{"compound": "monoclinic YAl4N5", "space_group": "C2/m, No. 12", "method": "PBEsol", "volume of the conventional unit cell (Z = 2) [Å³]": 193.6}
{"compound": "tetragonal silica", "space_group": "I41/amd, No. 141", "method": "PBEsol", "volume of the conventional unit cell [Å³]": 105.1, "number of atoms in the cell": 12}
{"compound": "monoclinic MgCdZn2Se4", "space_group": "Pm, No. 6", "method": "PET-OMAD-S (machine-learned potential)", "cell volume V [Å³]": 197.6, "number of formula units Z": 1}
{"compound": "tetragonal RuNi2Cu2Al5", "space_group": "P4/mmm, No. 123", "method": "r²SCAN", "unit cell volume [Å³]": 125.6, "number of formula units Z": 1, "volume per atom [Å³]": 12.56}
{"compound": "tetragonal La5PSe4", "space_group": "I4/mmm, No. 139", "method": "PET-MAD-S 1.6 (machine-learned potential)", "volume of the unit cell [Å³]": 564.1, "number of atoms in the cell": 20}
{"compound": "monoclinic CdSnS", "space_group": "P21/m, No. 11", "method": "PBEsol", "volume of the conventional unit cell (6 atoms) [Å³]": 147.0}
{"compound": "cubic Laves phase ThOs2", "method": "PET-OMat-S (machine-learned potential)", "volume of the unit cell (Z = 8) [Å³]": 462.2, "volume per atom [Å³]": 19.26}
{"compound": "monoclinic vanadium sesquioxide", "space_group": "C2/m, No. 12", "method": "PBEsol", "unit cell volume (Z = 4) [Å³]": 184.0}
{"compound": "orthorhombic YCuOTe", "space_group": "Pmm2, No. 25", "method": "PBE", "volume of the conventional unit cell (4 atoms) [Å³]": 85.78}
{"compound": "cubic perovskite potassium tantalate", "method": "HSE06", "conventional cell volume [Å³]": 63.43, "number of formula units Z": 1}
{"compound": "ThTaN3", "space_group": "R-3c", "method": "r2SCAN+rVV10", "unit cell volume (hexagonal axes, 30 atoms) [Å³]": 390.3}
{"compound": "rhombohedral Cr7PbO12", "space_group": "R-3, No. 148", "method": "PBE+U", "volume of the conventional unit cell (hexagonal axes, Z = 3) [Å³]": 631.8}
{"compound": "pyrite-type platinum dibismuthide", "method": "PBE", "cell volume [Å³]": 318.7, "number of formula units Z": 4}
{"compound": "tetragonal LaMn2Sn2", "space_group": "I4/mmm, No. 139", "method": "MACE-MPA-0 (machine-learned potential)", "remark": "not the ground state", "unit-cell volume (Z = 2) [Å³]": 230.8}
{"compound": "rock-salt lanthanum monosulfide", "method": "HSE06", "volume of the conventional unit cell (8 atoms) [Å³]": 201.2}
{"compound": "OsSi7O16", "space_group": "C2", "method": "r²SCAN", "unit cell volume (48 atoms) [Å³]": 727.7}
{"compound": "tetragonal cerium tetraboride", "space_group": "P4/mbm, No. 127", "method": "MS2", "cell volume [Å³]": 208.6, "number of atoms in the cell": 20}
{"compound": "K2AlF6", "space_group": "P-3m1", "method": "r²SCAN", "volume of the conventional unit cell [Å³]": 123.2, "number of atoms in the cell": 9}
{"compound": "rhombohedral Cd2Zn3Te5", "space_group": "R3m, No. 160", "method": "Stillinger-Weber (force field)", "unit-cell volume (hexagonal axes, 30 atoms) [Å³]": 914.4}
{"compound": "tetragonal CuAl4", "space_group": "I4/mmm, No. 139", "method": "PET-OMat-S (machine-learned potential)", "unit-cell volume [Å³]": 151.6, "number of formula units Z": 2}
{"compound": "hexagonal Co2RhSb3", "space_group": "P-6m2, No. 187", "method": "r2SCAN+rVV10", "unit-cell volume (Z = 2) [Å³]": 207.8}
{"compound": "Co2HfSi2", "space_group": "I4/mmm", "method": "PBEsol", "unit cell volume [Å³]": 129.6, "number of atoms in the cell": 10}
{"compound": "inverse spinel magnesium ferrite", "space_group": "Imma, No. 74", "method": "HSE06", "volume of the conventional unit cell (28 atoms) [Å³]": 292.0}
{"compound": "cubic HfAuCoZn", "space_group": "F-43m, No. 216", "method": "PET-OMat-S (machine-learned potential)", "remark": "not the ground state", "unit cell volume [Å³]": 256.1, "number of formula units Z": 4}